Calculated properties

Compound, Space group, Functional, Result
rocksalt AgBr, Fm3̄m, r²SCAN, unit cell volume 193.4 Å³; number of formula units Z 4
Cs4Cd3, P63/m, r²SCAN, unit cell volume 1009 Å³; number of atoms in the cell 14
ZrTi₆Sn₄, R3̄m, PET-OMAD-S (machine-learned potential), unit cell volume (hexagonal axes) 616.2 Å³; number of formula units Z 3; volume per atom 18.67 Å³
K₂RhInH₆, Fm3̄m, HSE, unit cell volume (40 atoms) 550.8 Å³; volume per atom 13.77 Å³
GeBi₂Sb₂S₇, P3̄m1, r²SCAN+rVV10, unit cell volume (12 atoms) 291.3 Å³
Cs₂(NO₃)(N₃), P2₁, r²SCAN+rVV10, unit cell volume 335.7 Å³; number of formula units Z 2
ZrTi₃O₈, C2/m, MACE-MPA-0 (machine-learned potential), unit cell volume 271.3 Å³; number of formula units Z 2
In3GaN4, P3m1, SevenNet-l3i5+D3(BJ) (machine-learned potential), unit cell volume 235.2 Å³; number of formula units Z 2
Ta4InSnC2, P-6m2, r²SCAN+SOC, unit cell volume 124.6 Å³; number of atoms in the cell 8
NbSiC₂, P3m1, PET-OMat-S (machine-learned potential), unit cell volume 49.89 Å³; number of formula units Z 1; volume per atom 12.47 Å³
Sr₁₂Bi₅P₂, C2/m, r²SCAN+rVV10, unit cell volume (Z = 2) 1606 Å³; volume per atom 42.27 Å³
Mg2LaZn2Sn2, R-3m, GGA-PBEsol, unit cell volume (hexagonal axes) 468.0 Å³; number of formula units Z 3